* tetragonal Hf₃ScTi₄As₄ in I4mm: MACE-MPA-0 (machine-learned potential) G_VRH 71.52 GPa, VRH Young's modulus 184.4 GPa, c11 293.1 GPa, c12 30.15 GPa, c13 99.83 GPa, c33 268.7 GPa
* tetragonal Nb₇Pt in I4/mmm: MACE-MPA-0 (machine-learned potential) G_VRH 50.29 GPa, VRH Young's modulus 140.0 GPa, c11 280.9 GPa, c12 204.0 GPa, c13 165.6 GPa, c33 315.6 GPa
* trigonal Ga₃NPAs in P3m1: PET-OMat-S (machine-learned potential) G_VRH 43.35 GPa, VRH Young's modulus 110.0 GPa, c11 133.1 GPa, c12 50.67 GPa, c13 41.92 GPa, c33 179.8 GPa
* La4Zn2Al in R-3m: PET-OMat-S (machine-learned potential) G_VRH 11.90 GPa, VRH Young's modulus 32.20 GPa, c11 57.77 GPa, c12 36.11 GPa, c13 16.96 GPa, c33 73.69 GPa
* tetragonal Ag₂CuSbTe₄ in I4̄: PET-MAD-S 1.6 (machine-learned potential) G_VRH 10.46 GPa, VRH Young's modulus 29.00 GPa, c11 51.08 GPa, c12 40.46 GPa, c13 37.87 GPa, c33 48.49 GPa
* trigonal Sn₇Ge₄Si in P3m1: MACE-MPA-0 (machine-learned potential) G_VRH 15.34 GPa, VRH Young's modulus 41.48 GPa, c11 67.51 GPa, c12 36.35 GPa, c13 33.00 GPa, c33 82.92 GPa
* tetragonal NbTi₂AlB in P4/mmm: PET-MAD-S 1.6 (machine-learned potential) G_VRH 83.77 GPa, VRH Young's modulus 211.2 GPa, c11 297.3 GPa, c12 65.45 GPa, c13 62.88 GPa, c33 347.5 GPa
* orthorhombic Ba₃Mg₆Pt₃Ag₂Au in Fmm2: MACE-MPA-0 (machine-learned potential) G_VRH 19.57 GPa, VRH Young's modulus 50.83 GPa, highest Γ-point phonon frequency of the simulation cell 250.3 cm^-1, energy relative to the composition-weighted average of BaMg₂PtAu and BaMg₂PtAg in their I4mm forms -0.207 meV atom⁻¹, Poisson's ratio ν_H in the Hill approximation 0.299, longitudinal sound speed in the polycrystalline material 3.140 km s⁻¹
* tetragonal ordered Sc₂Mg₀.₅Zn₀.₅Ga in P4/mmm: SevenNet-0 (machine-learned potential) G_VRH 14.01 GPa, VRH Young's modulus 39.49 GPa, c11 93.22 GPa, c12 51.50 GPa, c13 70.40 GPa, c33 83.89 GPa
* SrMgBi in I4/mmm: PET-OMat-S (machine-learned potential) G_VRH 18.18 GPa, VRH Young's modulus 46.02 GPa, c11 55.11 GPa, c12 34.01 GPa, c13 14.54 GPa, c33 60.02 GPa
* trigonal Ge₆SSe₃Te₂ in P3m1: PET-MAD-S 1.6 (machine-learned potential) G_VRH 22.39 GPa, VRH Young's modulus 54.52 GPa, c11 84.82 GPa, c12 23.24 GPa, c13 23.11 GPa, c33 27.48 GPa
* monoclinic ordered MgSi₀.₅Ge₀.₅O₃ in C2/m: MACE-MPA-0+D3(BJ) (machine-learned potential) G_VRH 94.42 GPa, VRH Young's modulus 244.4 GPa, highest Γ-point phonon frequency of the simulation cell 772.2 cm^-1, energy relative to the composition-weighted average of MgSiO₃ and MgGeO₃ in their Cmcm forms 5.698 meV atom⁻¹, Poisson's ratio ν_H in the Hill approximation 0.294, longitudinal sound speed in the polycrystalline material 8.318 km s⁻¹
* rhombohedral AmAs in R3̄m: r2SCAN (remark: not the ground state; doubtful) G_VRH 35.89 GPa, VRH Young's modulus 90.05 GPa, c11 108.8 GPa, c12 28.75 GPa, c13 47.17 GPa, c33 86.39 GPa
* BeZnSiGeAs4 in C2, C2 order: SevenNet-0+D3(BJ) (machine-learned potential) G_VRH 17.86 GPa, VRH Young's modulus 49.05 GPa, highest Γ-point phonon frequency of the simulation cell 460.8 cm^-1, relative energy vs. I4̄ ordering -1.199 meV atom⁻¹, Poisson's ratio ν_H in the Hill approximation 0.373, longitudinal sound speed in the polycrystalline material 4.269 km s⁻¹
* cubic Ca₆SnSiNF in F4̄3m: PET-MAD-S 1.6 (machine-learned potential) G_VRH 40.78 GPa, VRH Young's modulus 96.05 GPa, c11 97.08 GPa, c12 25.96 GPa, c44 44.68 GPa, Poisson's ratio ν_H in the Hill approximation 0.178
* rhombohedral CsRhTe₂ in R3̄m: PET-MAD-S 1.6 (machine-learned potential) G_VRH 19.81 GPa, VRH Young's modulus 50.93 GPa, c11 74.99 GPa, c12 18.82 GPa, c13 28.87 GPa, c33 54.20 GPa